{"formula": "LiNa4Br5", "sg": "No. 166", "xc": "r2SCAN+rVV10", "unit cell volume (hexagonal axes, 30 atoms) [Å³]": 736.2}
{"formula": "AcAu", "sg": "Cmcm", "xc": "r²SCAN", "conventional cell volume [Å³]": 245.1, "number of formula units Z": 4}
{"formula": "GaBa2SbO6", "sg": "No. 123", "xc": "GGA-PBEsol", "cell volume (10 atoms) [Å³]": 131.7}
{"formula": "In2V3N", "sg": "No. 213", "xc": "GGA-PBEsol", "cell volume [Å³]": 326.2, "number of formula units Z": 4}
{"formula": "Ru2LaBaGe2", "sg": "No. 99", "xc": "HSE12s", "unit cell volume (6 atoms) [Å³]": 150.8}
{"formula": "Heusler Au2ZrIn", "sg": "Fm-3m", "xc": "GGA-PBEsol", "unit cell volume [Å³]": 303.2, "number of formula units Z": 4, "volume per atom [Å³]": 18.95}
{"formula": "Cu2CdSiS4", "sg": "Pmn21", "xc": "r²SCAN", "volume of the unit cell (16 atoms) [Å³]": 305.9}
{"formula": "Ga3PtSc4", "sg": "No. 38", "xc": "revTPSS", "unit cell volume [Å³]": 303.2, "number of atoms in the cell": 16}
{"formula": "Zn3MgSSe3", "sg": "No. 8", "xc": "r²SCAN", "unit-cell volume [Å³]": 364.4, "number of formula units Z": 2}
{"formula": "Cd2SrN2", "sg": "No. 164", "xc": "PET-OMAD-S (machine-learned potential)", "conventional cell volume (Z = 1) [Å³]": 80.76}
{"formula": "TiSiO4", "sg": "No. 216", "xc": "GGA-PBE", "cell volume [Å³]": 500.8, "number of formula units Z": 4, "volume per atom [Å³]": 20.87}
{"formula": "GaSc3N4", "sg": "No. 166", "xc": "GGA-PBEsol", "cell volume (hexagonal axes) [Å³]": 256.8, "number of formula units Z": 3}